Calculated properties

[r2SCAN meta-GGA] Ga2Se3 (I4_1md, no. 109), ε_biax = +1.2% in the (001) plane: static dielectric constant = 8
[r2SCAN meta-GGA] NbRbO3 (P4mm, no. 99): formation energy = -2.7 eV/atom
[vdW-DF3-opt1] CdCsP (P6_3/mmc, no. 194): shear modulus (Hill average) = 20.25 GPa, Young's modulus (Hill average) = 50.28 GPa, elastic constant C11 = 81.03 GPa, elastic constant C12 = 30.00 GPa, elastic constant C13 = 11.36 GPa
[r2SCAN meta-GGA] Rb2PdF2I2 (Pmm2): lowest optical phonon at the zone centre (negative if imaginary) = 26.67 cm⁻¹
[r²SCAN+rVV10] Au2Ca5Sb5 (C2/m, no. 12): interband ε2 (0.5 eV) = 5.1, interband ε2 (0.75 eV) = 7.8, interband ε2 (1 eV) = 12, interband ε2 (1.25 eV) = 17, interband ε2 (1.5 eV) = 17, interband ε2 (2 eV) = 13
[DFT (PBEsol)] GaAlIn2S2TeSe (Pm, no. 6): density = 5.065 g/cm³, mean distance to the nearest neighbour = 2.436 Å, lattice constant a = 4.709 Å, lattice constant b = 3.967 Å, lattice constant c = 10.48 Å, β of the conventional cell = 90.58 °
[r²SCAN+U] CrCl2 (Pnnm, no. 58), temp. 300 K: cubic forces at classical thermal displacements percent of harmonic = 22, four phonon percent of heat carrying phonons scattering = 35, tunnelling percent of conductivity = 6
[r2SCAN meta-GGA] GaCu2BSe4 (I-4, no. 82): formation energy = -0.4 eV/atom
[HSE06 hybrid DFT] ScMnF5 (C2/c, no. 15): calculated least direct gap = 5.87 eV
[r²SCAN+U] CaFe2Sb2P6O24 (R-3, no. 148): energy above hull = 0.0 meV/atom, density = 3.61 g/cm³, formation energy with spin-orbit coupling = -2.320 eV/atom
[PBEsol+SOC] Ir4Nb3Ti (P4/mmm, no. 123): superconducting temperature at other mu star (0.10) = 7.2 K, superconducting temperature at other mu star (0.16) = 4.7 K
[r2SCAN meta-GGA] OsGaSrO6 (P312, no. 149): energy above hull = 36 meV/atom, cohesive energy = 5.16 eV/atom, density = 6.04 g/cm³, formation energy with spin-orbit coupling = -1.848 eV/atom